{"formula": "Sn₂VTaSe₈", "sg": "P1̄", "xc": "PBEsol+SOC", "remark": "another spin order may be lower", "magnetic moment [μB/formula unit]": 1.39}
{"formula": "Bi₂SbNi₃O₉", "sg": "C2/m", "xc": "r²SCAN", "remark": "another spin order may be lower", "magnetic moment [μB/formula unit]": 5.00}
{"formula": "Fe₅NaO₈", "sg": "P3̄c1", "xc": "r²SCAN+U", "magnetic moment [μB/formula unit]": 0.00}
{"formula": "Co₃Nb", "sg": "P6₃mc", "xc": "vdW-DF2", "magnetic moment [μB/formula unit]": 2.3}
{"formula": "MnNaCl₄", "sg": "C2/c", "xc": "r²SCAN+U+rVV10", "magnetic moment [μB/formula unit]": 0.00}
{"formula": "CrCdLiF₆", "sg": "P3̄1c", "xc": "PBE+U", "magnetic moment [μB/formula unit]": 3.00}
{"formula": "Mn₂UGe₂", "sg": "I4/mmm", "xc": "LDA", "remark": "other calculations of this phase find no net moment", "magnetic moment [μB/formula unit]": 4.80}
{"formula": "Sn₈Be₇CuAs₁₆", "sg": "I4̄", "xc": "r²SCANh", "magnetic moment [μB/formula unit]": 0.00}
{"formula": "ε-FeSi", "sg": "P2₁3", "xc": "r²SCANh", "remark": "in its own antiferromagnetic order", "magnetic moment [μB/formula unit]": 0.00}
{"formula": "InNaS₂", "sg": "R3̄m", "xc": "r²SCAN", "magnetic moment [μB/formula unit]": 0.00}
{"formula": "Fe₃ICl₅", "sg": "P31m", "xc": "r²SCAN+rVV10", "magnetic moment [μB/formula unit]": 0.00}
{"formula": "SnIr", "sg": "P2₁3", "xc": "GGA-PBEsol", "magnetic moment [μB/formula unit]": 0.00}
{"formula": "CrTiN₂", "sg": "P4/mmm", "xc": "LDA", "remark": "other calculations of this phase find no net moment", "magnetic moment [μB/formula unit]": 2.17}
{"formula": "InVBr3", "sg": "Cmcm", "xc": "r²SCAN+rVV10", "magnetic moment [μB/formula unit]": 0.00}
{"formula": "Hf₆Ge₇Se₇", "sg": "I4/mmm", "xc": "r²SCAN", "magnetic moment [μB/formula unit]": 0.00}
{"formula": "Tl2LiTiCl6", "sg": "P-3m1", "xc": "optB88-vdW", "remark": "another spin order may be lower", "magnetic moment [μB/formula unit]": 1.0}
{"formula": "BiAgP₂S₆", "sg": "P1̄", "xc": "r²SCAN+rVV10", "magnetic moment [μB/formula unit]": 0.00}
{"formula": "VMgNa₂F₇", "sg": "Imma", "xc": "PBE+U", "remark": "another spin order may be lower", "magnetic moment [μB/formula unit]": 2.00}
{"formula": "MgCaGe₂", "sg": "Pnma", "xc": "r²SCAN", "magnetic moment [μB/formula unit]": 0.00}
{"formula": "Cs₃Se₂S", "sg": "P6̄2m", "xc": "r²SCAN+rVV10", "magnetic moment [μB/formula unit]": 0.00}
{"formula": "CsNi2Te2", "sg": "I4/mmm", "xc": "r²SCAN", "magnetic moment [μB/formula unit]": 0.00}
{"formula": "FeWCl6", "sg": "P-31m", "xc": "r²SCAN+U+rVV10", "remark": "the magnetic order is undecided", "magnetic moment [μB/formula unit]": 0.00}
{"formula": "Al₃Ca₂O₆", "sg": "I4̄3m", "xc": "HSE06", "magnetic moment [μB/formula unit]": 0.00}
{"formula": "In3Te2", "sg": "R-3m", "xc": "r²SCAN+rVV10", "magnetic moment [μB/formula unit]": 0.00}